Simulation summary

r²SCAN+U gives Ni2HfO5 in P1 a magnetic moment per formula unit of 2.0 μB.

r2SCAN gives MgCdHgCuO4 in Cm (remark: another spin order may be lower) a total spin moment per formula unit of 1.01 μB.

r²SCAN+U+rVV10 predicts that Fe2Ge2O3Cl8 in P-3 has a net magnetic moment of 0.00 μB/formula unit.

r²SCAN+rVV10 gives In3Se in R-3m a total spin moment per formula unit of 0.00 μB.

PBEsol predicts that Ti3Bi in I4/mmm has a total magnetic moment of 0.83 μB per formula unit.

r2SCAN predicts that EuOs4Sb12 in Im-3 has a net magnetic moment of 5.68 μB per formula unit.

r²SCAN+U predicts that CaMn2O4 in P2_1/c has a total spin moment of 0.00 μB per formula unit.

PBE predicts that beta-Mn2V2O7 in C2/m has a magnetic moment per formula unit of 10.00 μB.

r²SCAN+rVV10 predicts that HgBiAs in Cm has a magnetic moment of 0.00 μB/formula unit.

r2SCAN predicts that YCu4Au8 in I4/mmm has a net moment per formula unit of 0.00 μB.

PBE predicts that Cs6TlTe2 in Immm has a magnetic moment per formula unit of 0.00 μB.

r²SCAN0 predicts that SiO2 in Pn-3m has a total magnetic moment of 0.00 μB/formula unit.